Computed values

MgNi₅As₂ [Immm] by r2SCAN => average Bader volume of Mg 6.2 Å^3, average Bader volume of Ni 12.9 Å^3, average Bader volume of As 17.4 Å^3
WFe₃Ir₄ [C2/m] by r2SCAN => average Bader volume of W 12.6 Å^3, average Bader volume of Fe 9.7 Å^3, average Bader volume of Ir 17.0 Å^3
CsK₂Au₃As₂ [R3̄m] by r²SCAN+rVV10 => average Bader volume of Cs 36.9 Å^3, average Bader volume of K 20.9 Å^3, average Bader volume of Au 27.1 Å^3, average Bader volume of As 32.2 Å^3
Sm₃NiSi₂ [Pnma] by r2SCAN => average Bader volume of Sm 21.1 Å^3, average Bader volume of Ni 18.2 Å^3, average Bader volume of Si 28.8 Å^3
Ca₂Sc₂Sb₂O [I4/mmm] by r2SCAN => average Bader volume of Ca 14.9 Å^3, average Bader volume of Sc 12.1 Å^3, average Bader volume of Sb 45.5 Å^3, average Bader volume of O 14.1 Å^3
Pr(HF)(BF₄)₂F [P2₁/m] by r2SCAN => average Bader volume of Pr 16.0 Å^3, average Bader volume of B 1.0 Å^3, average Bader volume of H 0.9 Å^3, average Bader volume of F 15.2 Å^3
LaRhPtP [P4/nmm] by r2SCAN => average Bader volume of La 19.4 Å^3, average Bader volume of Rh 16.2 Å^3, average Bader volume of Pt 26.1 Å^3, average Bader volume of P 15.1 Å^3
Rb₃AgNp₂O₉ [P3̄m1] by r2SCAN => average Bader volume of Rb 22.9 Å^3, average Bader volume of Ag 17.7 Å^3, average Bader volume of Np 13.4 Å^3, average Bader volume of O 14.5 Å^3
HoRh₃Si₂ [P6/mmm] by r2SCAN => average Bader volume of Ho 15.9 Å^3, average Bader volume of Rh 18.5 Å^3, average Bader volume of Si 11.5 Å^3
MgZr2 [R-3m] by r2SCAN => average Bader volume of Mg 12.0 Å^3, average Bader volume of Zr 29.3 Å^3
C₈H₁₈N₈O₄S₂ [P2₁/c] by r²SCAN+rVV10 => average Bader volume of C 6.1 Å^3, average Bader volume of H 3.4 Å^3, average Bader volume of O 16.3 Å^3, average Bader volume of N 16.2 Å^3, average Bader volume of S 31.8 Å^3
Bi2ZnFeO6 [R3] by r²SCAN+U => average Bader volume of Bi 17.0 Å^3, average Bader volume of Zn 9.1 Å^3, average Bader volume of Fe 7.8 Å^3, average Bader volume of O 12.7 Å^3
C₈H₄O₄Zn [P2₁/c] by r²SCAN+rVV10 => average Bader volume of Zn 10.6 Å^3, average Bader volume of H 6.8 Å^3, average Bader volume of C 9.2 Å^3, average Bader volume of O 15.8 Å^3
SrCaRhSi [R3m] by r²SCAN+rVV10 => average Bader volume of Sr 30.8 Å^3, average Bader volume of Ca 31.8 Å^3, average Bader volume of Rh 31.7 Å^3, average Bader volume of Si 22.6 Å^3
PaCuGe [P6̄m2] by r2SCAN => average Bader volume of Pa 21.9 Å^3, average Bader volume of Cu 15.6 Å^3, average Bader volume of Ge 19.4 Å^3
Ca3Al2TiSi3O13F2 [P-1] by r2SCAN => average Bader volume of Ca 11.6 Å^3, average Bader volume of Al 3.1 Å^3, average Bader volume of Ti 6.7 Å^3, average Bader volume of Si 2.8 Å^3, average Bader volume of O 14.3 Å^3, average Bader volume of F 11.2 Å^3